First-principles data

r2SCAN predicts that SnGeO4 (Cmmm) has a conventional cell volume of 128.6 Å³ and a number of atoms in the cell of 12. PBE+D3(BJ) predicts that NaNbCl6 (P21/c) has a unit cell volume (Z = 4) of 818.6 Å³ and a volume per atom of 25.58 Å³. SevenNet-l3i5 (machine-learned potential) gives Co9Al2Ge (P-3m1) a unit cell volume of 136.9 Å³ and a number of formula units Z of 1. rSCAN gives h-BN-type magnesia a cell volume V of 43.53 Å³ and a number of formula units Z of 2.